Formula	Space group	System	Theory	Remark	Result
Fr3CsCuBr3	Amm2, no. 38	-	DFT-r2SCAN	-	mean atomic volume 51 Å^3/atom
AcNiTcO6	P312	-	r2SCAN+U	-	magnetisation μ_0M 0.19 T
MgTiRhAl	F-43m	electrons	r2SCAN with spin–orbit coupling	The undoped crystal's own electrons and holes change the coefficient by 10 μV/K or more up to 10¹⁸ per cm³ at 600 K and up to 10¹⁹ at 900 K, and the second set's often at heavier doping and lower temperature too. Those values, of which some even have their sign reversed, hang on the gap, and on giving electrons and holes the same relaxation time. HSE06 gives these bands a gap of 1.11 eV	largest ratio of power factor to scattering time at room temperature 15 ×10¹⁰ W/(m K² s); largest ratio of power factor to scattering time at 600 K 42 ×10¹⁰ W/(m K² s); largest ratio of power factor to scattering time at 900 K 66 ×10¹⁰ W/(m K² s)
Mn5Ga2Si	I4/mmm, no. 139	-	DFT-r2SCAN	the magnetic order is undecided	maximum local moment m_max 3.53 Bohr magnetons; magnetisation μ_0M 0.76 T; absolute value of the spin polarization at E_F 20 %; magnetic energy difference ΔE = E_other − E_FM (lowest-energy other order) -59 meV per magnetic atom
LaInS3	Pnma, no. 62	N_S defect, 4c position, (x, y, z) = (0.48, 0.25, 0.12), growth chemical potentials minimizing the defect's E_form	r2SCAN with HSE06 band edges	-	formation energy ΔE_f with the Fermi level at the center of the bandgap 2.58 eV
Cu2AuZnAl	P21/m	-	DFT-r2SCAN	-	V_zz at the Zn nucleus -5.05 ×10²¹ V/m²; asymmetry parameter of the electric field gradient at Zn 0.32; absolute value of eQV_zz/h at the zinc nucleus 14.9 MHz; highest Zn NQR frequency 4.38 MHz; V_zz at the Al nucleus -1.59 ×10²¹ V/m²; asymmetry parameter of the electric field gradient at Al 0.58
SnHgS2	P3m1, no. 156	-	DFT-r2SCAN	-	electron effective mass 0.55 m₀
Sb3TeS6	P21/m, no. 11	-	r2SCAN+rVV10	-	V_zz at the Te nucleus -62.9 ×10²¹ V/m²; asymmetry parameter of the electric field gradient at Te 0.14
MnPd3Ag4	Immm	-	DFT-PBEsol	-	D(E) averaged from about 0.2 eV below to about 0.2 eV above E_F 0.345 states/eV per atom; DOS spin polarization near E_F -26.94 %; maximum spin magnetic moment on a single atom 3.942 Bohr magnetons
Cu3PTe4	P-43m, no. 215	-	AM05+SOC	doubtful: it includes the strain energy of another functional's geometry	formation energy from the elements 0.0 eV/atom
Y2MnIr4P3	P-4m2, no. 115	-	DFT-HSE06	-	computed band gap E_g 0.0 eV
Li2In2SiS6	Cc, no. 9	-	revPBE+D3	-	formation energy from the elements -0.9 eV/atom